Simulation summary

Task: estimate the r²SCAN result for monoclinic Y2O(CN2)2 (C2/c).
Answer: constant-volume heat capacity at 50 K 18.9 J/(mol K), constant-volume heat capacity at 100 K 63.0 J/(mol K), constant-volume heat capacity at 200 K 122.4 J/(mol K), constant-volume heat capacity at 298 K 151.2 J/(mol K), constant-volume heat capacity at 600 K 189.0 J/(mol K) and constant-volume heat capacity at 1000 K 207.0 J/(mol K)

Task: estimate the r²SCAN result for monoclinic RuAsP (P2/m).
Answer: constant-volume heat capacity at 50 K 7.5 J/(mol K), constant-volume heat capacity at 100 K 30.3 J/(mol K), constant-volume heat capacity at 200 K 56.4 J/(mol K), constant-volume heat capacity at 298 K 65.4 J/(mol K), constant-volume heat capacity at 600 K 72.3 J/(mol K) and constant-volume heat capacity at 1000 K 73.8 J/(mol K)

Q: What does r²SCAN give for hexagonal La7Pd3 (P6_3mc)?
A: The constant-volume heat capacity at 50 K is 169 J/(mol K), the constant-volume heat capacity at 100 K is 224 J/(mol K), the constant-volume heat capacity at 200 K is 243 J/(mol K), the constant-volume heat capacity at 298 K is 246 J/(mol K), the constant-volume heat capacity at 600 K is 249 J/(mol K) and the constant-volume heat capacity at 1000 K is 249 J/(mol K).

Task: estimate the r²SCAN result for CaSnO3 (Cmcm).
Answer: constant-volume heat capacity at 50 K 10.5 J/(mol K), constant-volume heat capacity at 100 K 36.0 J/(mol K), constant-volume heat capacity at 200 K 77.0 J/(mol K), constant-volume heat capacity at 298 K 97.5 J/(mol K), constant-volume heat capacity at 600 K 116.5 J/(mol K) and constant-volume heat capacity at 1000 K 121.5 J/(mol K)

Task: estimate the r²SCAN+U+rVV10 result for MoF5 (C2/m).
Answer: constant-volume heat capacity at 50 K 31.8 J/(mol K), constant-volume heat capacity at 100 K 67.8 J/(mol K), constant-volume heat capacity at 200 K 102.6 J/(mol K), constant-volume heat capacity at 298 K 120.0 J/(mol K), constant-volume heat capacity at 600 K 139.8 J/(mol K) and constant-volume heat capacity at 1000 K 145.8 J/(mol K)

Q: What does r²SCAN give for ScZr6N8 (Fm-3m)?
A: The constant-volume heat capacity at 50 K is 30 J/(mol K), the constant-volume heat capacity at 100 K is 100 J/(mol K), the constant-volume heat capacity at 200 K is 224 J/(mol K), the constant-volume heat capacity at 298 K is 288 J/(mol K), the constant-volume heat capacity at 600 K is 350 J/(mol K) and the constant-volume heat capacity at 1000 K is 364 J/(mol K).

Q: What does r²SCAN+U give for SrMnSbO6 (P312)?
A: The constant-volume heat capacity at 50 K is 33.3 J/(mol K), the constant-volume heat capacity at 100 K is 74.7 J/(mol K), the constant-volume heat capacity at 200 K is 137.7 J/(mol K), the constant-volume heat capacity at 298 K is 172.8 J/(mol K), the constant-volume heat capacity at 600 K is 208.8 J/(mol K) and the constant-volume heat capacity at 1000 K is 218.7 J/(mol K).

Task: estimate the r²SCAN result for rhombohedral MgPt(BO3)2 (R-3).
Answer: constant-volume heat capacity at 50 K 11 J/(mol K), constant-volume heat capacity at 100 K 43 J/(mol K), constant-volume heat capacity at 200 K 107 J/(mol K), constant-volume heat capacity at 298 K 148 J/(mol K), constant-volume heat capacity at 600 K 208 J/(mol K) and constant-volume heat capacity at 1000 K 232 J/(mol K)